Calculated properties

formula; symmetry; system; theory; frequency of the lowest Γ-point optical mode (negative values denote imaginary frequencies) [cm^-1]
Al2GeS; I-42d; -1.5% biaxial strain in the (110) plane; PBE0+SOC; 98.12